With r²SCAN+rVV10, we obtain for K3PmY2Te6 in C2/m a shortest Y–Te bond length of 3.10 Å, a shortest Pm–Te bond length of 3.15 Å and a shortest K–Te bond length of 3.45 Å.
Calculations on tetragonal ordered Mg0.5Zn2.5Ga4 in I-4, no. 82 with r2SCAN meta-GGA yield a shortest Zn–Ga bond length of 2.52 Å, a first-neighbor distance r(Ga–Ga) of 2.60 Å and a shortest Mg–Ga bond length of 2.88 Å.
With r²SCAN+rVV10, we obtain for trigonal K2NaRhCl6 in P-3m1, no. 164 a shortest Rh–Cl bond length of 2.36 Å, a shortest Na–Cl bond length of 2.70 Å and a shortest K–Cl bond length of 3.21 Å.
With r²SCAN+rVV10, we obtain for monoclinic KSc5Se8 in C2/m, no. 12 a shortest Sc–Se bond length of 2.63 Å and a shortest K–Se bond length of 3.54 Å.
Calculations on CsNaMoS4 in P21/m with r²SCAN+rVV10 yield a shortest Mo–S bond length of 2.17 Å, a shortest Na–S bond length of 2.83 Å and a shortest Cs–S bond length of 3.40 Å.
With r²SCAN+rVV10, we obtain for triclinic AuPuI6 in P-1, no. 2 a shortest Au–I bond length of 2.65 Å and a shortest Pu–I bond length of 3.14 Å.
Calculations on tetragonal Ra2OsO4 in I4/mmm, no. 139 with r2SCAN meta-GGA yield a shortest Os–O bond length of 2.04 Å and a shortest Ra–O bond length of 2.85 Å.
Calculations on trigonal AuSbTe in P3m1, no. 156 with r²SCAN+rVV10 yield a shortest Au–Sb bond length of 2.79 Å and a shortest Au–Te bond length of 2.86 Å.
With r2SCAN meta-GGA, we obtain for orthorhombic LiCaN in Pnma, no. 62 a shortest Li–N bond length of 2.07 Å and a shortest Ca–N bond length of 2.43 Å.
With r2SCAN meta-GGA, we obtain for cubic NiRhZnGa in F-43m, no. 216 a shortest Ni–Ga bond length of 2.54 Å, a shortest Ni–Zn bond length of 2.54 Å and a shortest Rh–Zn bond length of 2.54 Å.
Calculations on tetragonal CuInSiS4 in I-4, no. 82 with r2SCAN meta-GGA yield a shortest Si–S bond length of 2.13 Å, a shortest Cu–S bond length of 2.30 Å and a shortest In–S bond length of 2.49 Å.
Calculations on Fe11Co5 in P4/mmm with r2SCAN meta-GGA yield a shortest Fe–Co bond length of 2.45 Å and a first-neighbor distance r(Fe–Fe) of 2.45 Å.
With r2SCAN meta-GGA, we obtain for hexagonal YPt2Cu3 in P6/mmm, no. 191 a first-neighbor distance r(Cu–Cu) of 2.55 Å, a shortest Pt–Cu bond length of 2.59 Å and a shortest Y–Pt bond length of 2.94 Å.
With r2SCAN meta-GGA, we obtain for tetragonal Mn2TaAl in P4/mmm, no. 123 a shortest Mn–Al bond length of 2.66 Å and a shortest Mn–Ta bond length of 2.66 Å.
Calculations on CrCoGaC in P-3m1 with r2SCAN meta-GGA yield a shortest Co–C bond length of 1.91 Å, a shortest Cr–C bond length of 1.98 Å and a shortest Co–Ga bond length of 2.57 Å.
Calculations on orthorhombic SrPdGa4 in Pmma, no. 51 with r2SCAN meta-GGA yield a shortest Pd–Ga bond length of 2.40 Å and a shortest Sr–Pd bond length of 3.16 Å.
Calculations on CuSeO4 in P21/m with r2SCAN meta-GGA yield a shortest Se–O bond length of 1.63 Å and a shortest Cu–O bond length of 1.92 Å.
Calculations on LiAcPH in P4/nmm with r2SCAN meta-GGA yield a shortest Ac–H bond length of 2.59 Å and a shortest Li–P bond length of 2.59 Å.
With r2SCAN meta-GGA, we obtain for orthorhombic Y2Pd3 in Immm, no. 71 a first-neighbor distance r(Pd–Pd) of 2.69 Å and a shortest Y–Pd bond length of 2.89 Å.
Calculations on monoclinic PdAg2 in C2/m, no. 12 with r2SCAN meta-GGA yield a first-neighbor distance r(Ag–Ag) of 2.80 Å, a first-neighbor distance r(Pd–Pd) of 2.81 Å and a shortest Pd–Ag bond length of 2.82 Å.
With r2SCAN meta-GGA, we obtain for alpha-LiNbWO6 a shortest W–O bond length of 1.75 Å, a shortest Nb–O bond length of 1.91 Å and a shortest Li–O bond length of 2.00 Å.
Calculations on tetragonal La2MgCoZn in P4/mmm, no. 123 with r2SCAN meta-GGA yield a shortest Co–Zn bond length of 2.41 Å, a shortest La–Co bond length of 2.61 Å and a shortest La–Mg bond length of 3.55 Å.
Calculations on Cr3Ge in Pm-3n with r2SCAN meta-GGA yield a first-neighbor distance r(Cr–Cr) of 2.34 Å and a shortest Cr–Ge bond length of 2.61 Å.
With r2SCAN meta-GGA, we obtain for Ti2RuB2 in P4/mbm a first-neighbor distance r(B–B) of 1.81 Å, a shortest Ti–B bond length of 2.35 Å and a shortest Ru–B bond length of 2.37 Å.